Simulation summary

compound; symmetry; theory; cell volume [Å³]; number of atoms in the cell
cubic CaRuO3; Pm-3m; CHGNet 0.3.0 (machine-learned potential); 60.83; 5